Simulation summary

crystal	symmetry	system	functional	remark	result
C7H4N3OTl	P21/c	-	r2SCAN+rVV10	-	per-atom electron population of the occupied O(2p) states 4.5; DOS-weighted average of E − E_VBM over occupied O 2p states -3.46 eV; per-atom electron population of the occupied N(2p) states 3.3; DOS-weighted average of E − E_VBM over occupied N 2p states -4.19 eV; per-atom electron population of the occupied H(1s) states 0.7; DOS-weighted average of E − E_VBM over occupied H 1s states -6.29 eV
V3S (110) [I-42m] on AgInS2 (110) [I-42d]	-	-	r2SCAN+rVV10	-	shortest film–substrate distance 2.28 angstrom; interfacial dipole -1.48 eV
Hf5Ru4Ir	P4/mmm	-	r2SCAN meta-GGA	-	ε″ (interband, 0.5 eV) 55; ε″ (interband, 0.75 eV) 39; ε″ (interband, 1 eV) 26; ε″ (interband, 1.25 eV) 21; ε″ (interband, 1.5 eV) 19; ε″ (interband, 2 eV) 19
PdLa3O	Pnma, No. 62	-	r2SCAN meta-GGA	-	Re(ε) at 633 nm -7.6; imaginary part of the dielectric function at 633 nm 14
alpha-EuB2O4	-	-	HSE06 hybrid DFT	-	high-frequency dielectric constant 2.86; refractive index 1.69; n_max − n_min 0.128; below-gap reflectance 0.066; electronic contribution to the polarizability 7.80 Å³ per formula unit
La3Cu3Sb4	I-43d	-	r2SCAN meta-GGA	-	mass-specific isochoric heat capacity at 298 K 0.221 J g⁻¹ K⁻¹
hexagonal perovskite Ta4Ba5O15	-	oxygen self-interstitial	HSE06 hybrid DFT	further charges may be stable	transition level ε(4+/3+) measured from the VBM 0.01 eV; transition level ε(4+/3+) measured down from the CBM 4.52 eV; transition level ε(3+/2+) measured from the VBM 0.48 eV; transition level ε(3+/2+) measured down from the CBM 4.05 eV; transition level ε(2+/0) measured from the VBM 1.11 eV; transition level ε(2+/0) measured down from the CBM 3.42 eV
brannerite-type V2MgO6	-	at 600 K	r2SCAN+rVV10	-	phonon thermal conductivity 4.2 W/(m K); lattice thermal conductivity κ_pure of isotopically pure material 4.2 W/(m K); κL at 100 nm grain size 3.8 W/(m K); lattice thermal diffusivity (D_lat) 1.4 mm²/s; isochoric heat capacity per unit volume 3.01 MJ/(m³ K); heat-capacity-weighted anharmonic phonon linewidth as a percentage of frequency 4.3
ZnMnCr2F8	C2/m	-	r2SCAN+U	-	root-mean-square displacement of zinc atoms along a at 298 K 0.091 angstrom; root-mean-square displacement of zinc atoms along b at 298 K 0.103 angstrom; Zn c-axis RMS displacement at 298 K 0.087 angstrom; root-mean-square displacement of manganese atoms along a at 298 K 0.090 angstrom; root-mean-square displacement of manganese atoms along b at 298 K 0.113 angstrom; Mn c-axis RMS displacement at 298 K 0.088 angstrom
ZrIrSb	F-43m	-	r2SCAN meta-GGA	-	position of the strongest Raman peak 202 cm-1; percentage of the total Raman spectral area in the strongest line 78; Raman scattering efficiency S of the strongest mode 4400 ×10⁻⁹ per cm per sr; total Raman scattering efficiency S 5600 ×10⁻⁹ per cm per sr; mean ε∞ 14.68
YSH	P63/mmc	+1% biaxial strain in the (11-20) plane	HSE06 hybrid DFT	-	cell parameter a 3.776 angstrom; c-axis lattice parameter 7.464 angstrom; ρ_calc 4.427 g/cm3; mean NN distance 2.396 angstrom; shortest bond length from Y to its first coordination sphere 2.166 angstrom; maximum distance from Y to its first-shell neighbors 2.184 angstrom
Li3Hg2SbO6	C2/m	-	HSE06 hybrid DFT	-	calculated band gap 1.9 eV